DFT results

| crystal | symmetry | functional | result |
|---|---|---|---|
| rhombohedral ZrCs2Br3I3 | #160 | SevenNet-l3i5 (machine-learned potential) | unit-cell volume (hexagonal axes) 1185 Å³; number of atoms in the cell 27 |
| tetragonal Al2RhV5 | #115 | r²SCAN | unit-cell volume (Z = 1) 108.2 Å³ |
| tetragonal In2AgMnTe4 | #121 | PET-OMat-S (machine-learned potential) | unit-cell volume 563.4 Å³; number of atoms in the cell 16 |
| monoclinic Zn2As2O7 | #12 | GGA-PBE | unit-cell volume 275.1 Å³; number of formula units Z 2 |
| orthorhombic HfIn2O5 | #63 | r²SCAN | unit-cell volume 457.1 Å³; number of formula units Z 4; volume per atom 14.28 Å³ |
| trigonal Mo3ZrSe2Te6 | #156 | rVV10 | unit-cell volume 315.9 Å³; number of formula units Z 1 |
| trigonal W2NbHfN4 | #156 | r²SCAN | unit-cell volume (8 atoms) 84.94 Å³ |
| tetragonal CuFeTa4 | #124 | r²SCAN | unit-cell volume (Z = 2) 190.0 Å³; volume per atom 15.83 Å³ |
| tetragonal Ga2MgTe4 | #82 | WC | unit-cell volume (Z = 2) 445.4 Å³; volume per atom 31.81 Å³ |
| tetragonal W3CrAg2Sc2O16 | #115 | r²SCAN | unit-cell volume 323.3 Å³; number of formula units Z 1; volume per atom 13.47 Å³ |
| hexagonal AlCuGd | #189 | r²SCAN | unit-cell volume 173.6 Å³; number of atoms in the cell 9 |
| cubic NiAu | #221 | MACE-MPA-0 (machine-learned potential) | unit-cell volume (2 atoms) 28.96 Å³ |
| Pd4CuIn5 | P3m1 | r²SCAN | unit-cell volume 187.0 Å³; number of formula units Z 1; volume per atom 18.70 Å³ |
| A15 Mo3Ga | Pm-3n | LDA | unit-cell volume (Z = 2) 115.9 Å³ |
| SnCdTe2 | R-3m | PET-OMat-S (machine-learned potential) | unit-cell volume (hexagonal axes) 368.9 Å³; number of formula units Z 3; volume per atom 30.74 Å³ |
| rhombohedral InScCO | #166 | r²SCAN | unit-cell volume (hexagonal axes) 334.2 Å³; number of formula units Z 6; volume per atom 13.93 Å³ |